Calculated properties

NaMn6Ti8O24 (space group Pmmm) by HSE06 => volume of the unit cell 406.8 Å³, number of formula units Z 1
orthorhombic ScRe$_{2}$SiC (space group Cmcm) by PBE => unit-cell volume 302.9 Å³, number of atoms in the cell 20, volume per atom 15.15 Å³
rhombohedral GdCuF$_{6}$ (space group R-3m) by PBEsol => volume of the unit cell (hexagonal axes) 267.1 Å³, number of formula units Z 3, volume per atom 11.13 Å³
trigonal BeZn$_{2}$SeS$_{2}$ (space group P3m1) by PBEsol => cell volume 111.2 Å³, number of formula units Z 1
orthorhombic ZrMo$_{3}$S$_{8}$ (space group Imm2) by r²SCAN+D3(BJ) => volume of the unit cell (24 atoms) 451.1 Å³
zinc-blende BSb by r2SCAN => unit cell volume (8 atoms) 144.3 Å³
hexagonal Ni$_{6}$GeP$_{2}$ (space group P-62m) by r2SCAN => unit-cell volume (9 atoms) 101.5 Å³
orthorhombic La$_{2}$Tl (space group Pnma) by r2SCAN => unit cell volume 399.5 Å³, number of formula units Z 4, volume per atom 33.29 Å³
tetragonal Cu$_{2}$GeTe$_{4}$ (space group I-42m) by r²SCAN+rVV10 => conventional cell volume (14 atoms) 382.1 Å³
rhombohedral InMo$_{3}$Re$_{3}$Se$_{8}$ (space group R3) by r²SCAN+rVV10 => volume of the conventional unit cell (hexagonal axes) 945.9 Å³, number of formula units Z 3
tetragonal NaLiB$_{2}$O$_{4}$ (space group I-4) by r2SCAN => unit-cell volume (16 atoms) 126.1 Å³
rhombohedral Hg$_{3}$(AsO$_{4}$)I (space group R3) by HSE06+D3 => unit-cell volume (hexagonal axes, Z = 3) 474.7 Å³, volume per atom 17.58 Å³